Formula & Symmetry & Case & Functional & Result \\
\hline
Ag2ZnGa2S5 & Cm & -1.5% biaxial strain in the (001) plane & TASK & computed smallest direct gap 1.822 eV \\
ordered Y3Sc0.5Ga0.5N4 & P2/m & - & SOGGA11-X & computed smallest direct gap 3.021 eV; median energy of the optical transitions 8.351 eV \\
aluminum tantalate (AlTaO4) & Cmc2_1 & - & HSE06 & computed smallest direct gap 4.775 eV \\
WTeO6 & Cmmm & +1.6% biaxial strain parallel to (100) & PBE0@PBE & computed smallest direct gap 3.252 eV \\